First-principles data

Calculations on a vacant P site in Ge2P2S6 (Pc, No. 7) (site at 0.83 0.14 0.23, multiplicity 2, Wyckoff letter a) with r²SCAN+rVV10 with HSE06 band edges (remark: further charges may be stable) yield a zero-phonon line for electron capture in charge state +1 of 1.50 eV and a classical energy barrier to non-radiative electron capture by the defect in charge state +1 of 0.01 eV. With MS2, we obtain for CFeLaN (P4/nmm, No. 129) an electronic DOS in a window of about ±0.2 eV centered on the Fermi energy of 0.372 states/eV per atom.